Computed values

| crystal | symmetry | case | theory | remark | result |
|---|---|---|---|---|---|
| Rb1 Sb1 Yb1 | #129 | neutral ytterbium monovacancy, ytterbium-rich environment | r2SCAN+rVV10 | may be in an excited spin state | energy of formation with atoms fixed at their unrelaxed positions 1.90 eV |
| NaHSO₄ (sodium bisulphate) | #14 | neutral sodium monovacancy, sodium-rich environment | r2SCAN meta-GGA | - | energy of formation with atoms fixed at their unrelaxed positions 6.35 eV; change in total magnetization 1 Bohr magnetons |
| melilite-type Ca₂ZnSi₂O₇ | - | neutral oxygen monovacancy, Wyckoff position 8f (0.08, 0.19, 0.78), in the O-rich limit | r2SCAN meta-GGA | - | energy of formation with atoms fixed at their unrelaxed positions 5.98 eV; change in total magnetization 0.0 Bohr magnetons |
| O4 Ru1 Sr1 | #88 | neutral ruthenium monovacancy, ruthenium-rich environment | r2SCAN meta-GGA | - | energy of formation with atoms fixed at their unrelaxed positions 12.01 eV; change in total magnetization 2 Bohr magnetons |